[r2SCAN+U+rVV10] MnHgCl₄ (R3̄m): net magnetization = 0.40 T
[r2SCAN] InNi₂CoN (P4/mmm): net magnetization = 0.27 T, Fermi-level spin polarization = -66 %
[r2SCAN] Ga₂IrSc₆ (Immm): net magnetization = 0.018 T, Fermi-level spin polarization = 12 %
[r2SCAN] ZrPuSr₂N₄ (P2/m): net magnetization = 0.38 T
[r2SCAN+rVV10] Pa₂CeLi₃Te₆ (C2/m): net magnetization = 0.16 T, Fermi-level spin polarization = 87 %
[r2SCAN] Ga₂Sc₈Si (C2/m): net magnetization = 0.11 T, Fermi-level spin polarization = 16 %
[r2SCAN] PdAgO₃ (Cmmm): net magnetization = 0.063 T, Fermi-level spin polarization = -18 %
[r2SCAN+rVV10] C12H8CuN8NiO4 (C2/c): net magnetization = 0.084 T
[r2SCAN] Zr2FeIr9 (P4/mmm): net magnetization = 0.20 T, Fermi-level spin polarization = 20 %
[r2SCAN] Co3GeSb5 (P2/m): net magnetization = 0.020 T, Fermi-level spin polarization = 5 %
[r2SCAN] Pt₅CrP (P4/mmm): net magnetization = 0.38 T, Fermi-level spin polarization = 76 %
[r2SCAN+U] Mn2FeSnO6 (P1): net magnetization = 0.42 T
[r2SCAN] Sc4Fe2In5 (P2/m): net magnetization = 0.13 T, Fermi-level spin polarization = -30 %
[r2SCAN+U] MoYO₃ (Pnma): net magnetization = 0.00 T, FM stabilisation energy against the most favourable competing order = -58.8 meV per magnetic atom
[r2SCAN] Co₃Mn₂Cr (Cmmm): net magnetization = 1.87 T, Fermi-level spin polarization = 85 %
[r2SCAN+U] K2AgNiCl6 (I4/m): net magnetization = 0.048 T
[r2SCAN+U] MoLiNaCl₆ (P3̄1c): net magnetization = 0.11 T
[r2SCAN+rVV10] InZn₂F₈ (P1̄): net magnetization = 0.084 T
[r2SCAN+U+rVV10] V₃Hg₂Cl₈ (C2/m): net magnetization = 0.23 T, Fermi-level spin polarization = 71 %
[r2SCAN] MnRh3Zn3 (R-3m): net magnetization = 0.48 T, Fermi-level spin polarization = 35 %
[r2SCAN+rVV10] CeFrS₂ (P6₃/mmc): net magnetization = 0.090 T
[r2SCAN] bcc Co: net magnetization = 2.04 T, Fermi-level spin polarization = -72 % [measured: Co (bcc, Im-3m): saturation magnetisation 0.901 T (1.1 nm film on GaAs(001))]
[r2SCAN] AuPdCo (P4/nmm): net magnetization = 0.60 T, Fermi-level spin polarization = -66 %
[r2SCAN] RuCrVGe (F4̄3m): net magnetization = 0.22 T, Fermi-level spin polarization = -98 %
[r2SCAN] Zn₄Eu₈Ba₅O₂₁ (I4/m): net magnetization = 0.99 T
[r2SCAN] VMnGa2 (P4/mmm): net magnetization = 0.51 T, Fermi-level spin polarization = 16 %
[r2SCAN] V₄MgSe₈ (C2/m): net magnetization = 0.26 T
[r2SCAN] AgBi₆O₂₀P₄ (P1̄): net magnetization = 0.028 T
[r2SCAN+U] NpCaNa₂O₄ (P2/m): net magnetization = 0.31 T
[r2SCAN] Co₈NbHf₂Sc (R3m): net magnetization = 0.62 T, Fermi-level spin polarization = 18 %
[r2SCAN] Rh₂NpGe₂ (I4/mmm): net magnetization = 0.55 T, Fermi-level spin polarization = 13 %
[r2SCAN] GaCuNaF₆ (P3̄1c): net magnetization = 0.10 T